{"compound": "IrMgRuTi", "space_group": "No. 216", "method": "DFT (r2SCAN)", "E above hull [meV atom⁻¹]": 45, "cohesive energy Ec [eV atom⁻¹]": 5.58, "DOS at EF [per eV per atom]": 0.66, "Sommerfeld constant without mass enhancement [mJ/(mol K²)]": 6.20, "mass density [g/cm^3]": 10.44, "ΔHf (incl. SOC) [eV atom⁻¹]": -0.618}
{"compound": "RhIr2Cu", "space_group": "P4mm", "method": "DFT (r2SCAN)", "E above hull [meV atom⁻¹]": 52, "cohesive energy Ec [eV atom⁻¹]": 5.86, "DOS at EF [per eV per atom]": 0.69, "Sommerfeld constant without mass enhancement [mJ/(mol K²)]": 6.44, "mass density [g/cm^3]": 16.96, "ΔHf (incl. SOC) [eV atom⁻¹]": 0.026}
{"compound": "BSe3Y4", "space_group": "No. 65", "method": "DFT (r2SCAN)", "E above hull [meV atom⁻¹]": 12, "cohesive energy Ec [eV atom⁻¹]": 5.49, "DOS at EF [per eV per atom]": 0.25, "Sommerfeld constant without mass enhancement [mJ/(mol K²)]": 4.72, "mass density [g/cm^3]": 5.42}
{"compound": "PdRhScZr", "space_group": "No. 216", "method": "DFT (r2SCAN)", "E above hull [meV atom⁻¹]": 58, "cohesive energy Ec [eV atom⁻¹]": 5.65, "DOS at EF [per eV per atom]": 0.77, "Sommerfeld constant without mass enhancement [mJ/(mol K²)]": 7.28, "mass density [g/cm^3]": 8.09}
{"compound": "Ba2MgPt3Sn4", "space_group": "No. 115", "method": "DFT (r2SCAN)", "E above hull [meV atom⁻¹]": 55, "cohesive energy Ec [eV atom⁻¹]": 4.37, "DOS at EF [per eV per atom]": 0.45, "Sommerfeld constant without mass enhancement [mJ/(mol K²)]": 10.7, "mass density [g/cm^3]": 9.02, "ΔHf (incl. SOC) [eV atom⁻¹]": -0.763}
{"compound": "Al4Mn5V", "space_group": "No. 123", "method": "DFT (r2SCAN)", "E above hull [meV atom⁻¹]": 51, "cohesive energy Ec [eV atom⁻¹]": 3.81, "DOS at EF [per eV per atom]": 0.47, "Sommerfeld constant without mass enhancement [mJ/(mol K²)]": 11.0, "mass density [g/cm^3]": 5.14}
{"compound": "InGaAl2O6", "space_group": "C2/c", "method": "r²SCAN, harmonic, at constant volume", "isochoric heat capacity at 298 K from r2SCAN harmonic lattice dynamics [J/(mol K)]": 174}
{"compound": "As2CdK4", "space_group": "No. 166", "method": "PET-OMAD-S (machine-learned potential)", "directionally averaged linear coefficient of thermal expansion (CTE) at 300 K [ppm/K]": 32.31, "α⊥c(300 K) [ppm/K]": 4.836, "linear thermal expansion coefficient parallel to the c axis at 300 K [ppm/K]": 87.27, "thermodynamic Grüneisen parameter γth at 300 K": 1.328, "Cp at 300 K [J/(mol K)]": 177.24, "S_298.15 [J/(mol K)]": 331.03}
{"compound": "CaMgGe", "space_group": "Pnma", "method": "DFT (r2SCAN)", "lowest Γ-point phonon frequency excluding acoustic modes (imaginary reported as negative) [cm^-1]": 98.49, "directionally averaged linear coefficient of thermal expansion (CTE) at 300 K [ppm/K]": 15.16, "thermodynamic Grüneisen parameter γth at 300 K": 1.390, "Cp at 300 K [J/(mol K)]": 71.55, "S_298.15 [J/(mol K)]": 94.83}
{"compound": "Ba4Y2Cu7O15", "space_group": "Cmmm", "method": "DFT (r2SCAN)", "E above hull [meV atom⁻¹]": 4, "cohesive energy Ec [eV atom⁻¹]": 5.05, "DOS at EF [per eV per atom]": 0.18, "Sommerfeld constant without mass enhancement [mJ/(mol K²)]": 12.0, "mass density [g/cm^3]": 6.28}
{"compound": "Fe2Ga3Mn", "space_group": "No. 65", "method": "DFT (r2SCAN)", "E above hull [meV atom⁻¹]": 9, "cohesive energy Ec [eV atom⁻¹]": 3.67, "DOS at EF [per eV per atom]": 0.43, "Sommerfeld constant without mass enhancement [mJ/(mol K²)]": 6.06, "mass density [g/cm^3]": 7.86}
{"compound": "Cd4OF6", "space_group": "P42/nmc", "method": "r²SCAN, harmonic", "r2SCAN ratio of the top to the bottom of the first phonon gap (1 if gapless)": 1.09, "E_ZPE (r2SCAN) [meV atom⁻¹]": 42.5, "vibrational contribution to the entropy at 298 K using the r²SCAN functional [J/(mol K)]": 308}
{"compound": "CrNi6Pd", "space_group": "No. 123", "method": "DFT (r2SCAN)", "E above hull [meV atom⁻¹]": 84, "cohesive energy Ec [eV atom⁻¹]": 4.39, "DOS at EF [per eV per atom]": 1.12, "Sommerfeld constant without mass enhancement [mJ/(mol K²)]": 21.04, "mass density [g/cm^3]": 9.30}
{"compound": "Sc4P3", "space_group": "I-43d", "method": "DFT (r2SCAN)", "E above hull [meV atom⁻¹]": 43, "cohesive energy Ec [eV atom⁻¹]": 5.21, "DOS at EF [per eV per atom]": 0.92, "Sommerfeld constant without mass enhancement [mJ/(mol K²)]": 15.12, "mass density [g/cm^3]": 3.63}
{"compound": "AlMnS4Zn", "space_group": "No. 74", "method": "DFT (r2SCAN)", "E above hull [meV atom⁻¹]": 23, "cohesive energy Ec [eV atom⁻¹]": 3.92, "DOS at EF [per eV per atom]": 0.23, "Sommerfeld constant without mass enhancement [mJ/(mol K²)]": 3.85, "mass density [g/cm^3]": 3.60}
{"compound": "AlO3Sc", "space_group": "No. 12", "method": "r²SCAN, quasi-harmonic to first order, at constant pressure, with the electrons' part, if any", "constant-pressure heat capacity Cp at 300 K computed with the r2SCAN functional [J/(mol K)]": 87.5}
{"compound": "Ba2Ga3Pt4Sb", "space_group": "No. 115", "method": "DFT (r2SCAN)", "E above hull [meV atom⁻¹]": 51, "cohesive energy Ec [eV atom⁻¹]": 4.66, "DOS at EF [per eV per atom]": 0.36, "Sommerfeld constant without mass enhancement [mJ/(mol K²)]": 8.5, "mass density [g/cm^3]": 10.57, "ΔHf (incl. SOC) [eV atom⁻¹]": -0.847}
{"compound": "CaAl2O4", "space_group": "P21/c", "measured": "heat capacity 120.6 J/(mol K) (298 K)", "method": "r²SCAN, quasi-harmonic to first order, at constant pressure, with the electrons' part, if any", "constant-pressure heat capacity Cp at 300 K computed with the r2SCAN functional [J/(mol K)]": 121.1}
{"compound": "Sc4Ni2AlGe4", "space_group": "C2/m", "method": "DFT (r2SCAN)", "E above hull [meV atom⁻¹]": 25, "cohesive energy Ec [eV atom⁻¹]": 4.87, "DOS at EF [per eV per atom]": 0.33, "Sommerfeld constant without mass enhancement [mJ/(mol K²)]": 8.5, "mass density [g/cm^3]": 5.56}
{"compound": "CaCoFe7O24Sr7", "space_group": "No. 160", "method": "r²SCAN+U", "E above hull [meV atom⁻¹]": 21, "DOS at EF [per eV per atom]": 0.11, "Sommerfeld constant without mass enhancement [mJ/(mol K²)]": 10.4, "mass density [g/cm^3]": 5.48}
{"compound": "Al8MgY3", "space_group": "No. 156", "method": "DFT (r2SCAN)", "E above hull [meV atom⁻¹]": 32, "cohesive energy Ec [eV atom⁻¹]": 3.99, "DOS at EF [per eV per atom]": 0.55, "Sommerfeld constant without mass enhancement [mJ/(mol K²)]": 15.6, "mass density [g/cm^3]": 3.55}
{"compound": "Bi2WY6", "space_group": "No. 189", "method": "r²SCAN+rVV10", "E above hull [meV atom⁻¹]": 73, "cohesive energy Ec [eV atom⁻¹]": 4.85, "DOS at EF [per eV per atom]": 0.49, "Sommerfeld constant without mass enhancement [mJ/(mol K²)]": 10.44, "mass density [g/cm^3]": 7.30, "ΔHf (incl. SOC) [eV atom⁻¹]": -0.433}
{"compound": "Sc4SnC2S", "space_group": "P-6m2", "method": "DFT (r2SCAN)", "E above hull [meV atom⁻¹]": 5, "cohesive energy Ec [eV atom⁻¹]": 5.86, "DOS at EF [per eV per atom]": 0.19, "Sommerfeld constant without mass enhancement [mJ/(mol K²)]": 3.60, "mass density [g/cm^3]": 4.37, "ΔHf (incl. SOC) [eV atom⁻¹]": -1.164}
{"compound": "MnSeTe4Zn4", "space_group": "No. 82", "method": "r²SCAN+rVV10", "lattice vibrational entropy at 50 K [J/(mol K)]": 65, "lattice vibrational entropy at 100 K [J/(mol K)]": 163, "lattice vibrational entropy at 200 K [J/(mol K)]": 308, "lattice vibrational entropy at 298 K [J/(mol K)]": 401, "lattice vibrational entropy at 600 K [J/(mol K)]": 572, "lattice vibrational entropy at 1000 K [J/(mol K)]": 698}